Simulation summary

[r2SCAN] Ba4YCuW2O12 [R-3m]: conventional cell volume (hexagonal axes) = 864.0 Å³, number of atoms in the cell = 60, volume per atom = 14.40 Å³
[r2SCAN] Ca5Ga2As6 [Pbam]: unit cell volume = 623.3 Å³, number of formula units Z = 2, volume per atom = 23.97 Å³
[PET-OMat-S (machine-learned potential)] La2Fe2O3S2 [I4/mmm]: volume of the unit cell = 304.6 Å³, number of formula units Z = 2
[r2SCAN] InSe [I4/mcm]: cell volume V = 453.1 Å³, number of formula units Z = 8, volume per atom = 28.32 Å³